DFT results

Within r2SCAN+rVV10 shifted to the HSE06 gap, rhombohedral Rb₄PtO₂ (space group #166) is found to have a computed onset above band gap of 0.18 eV, an onset of direct absorption at 10 per μm of 2.74 eV, a direct absorption at 589 nm of 0.00 per μm and an efficiency of an ideal solar cell 0.5 μm thick by direct absorption of 13.7 %.